First-principles data

- Ga₄PBiSb₂ (Pmm2): r2SCAN heat of formation -0.2 eV atom⁻¹
- interstitial Cl at the NiGe(101)/Ge(111) interface, 1.79×10¹⁴ per cm²: r2SCAN (remark: another sort of site lies lower; a lone dopant may differ; an idealized interface; this method failed its lab check) interfacial segregation energy (Ge bulk reference) -2.55 eV, interface segregation energy with respect to a bulk-like site in NiGe -3.88 eV, impurity energy in bulk NiGe relative to bulk germanium 1.33 eV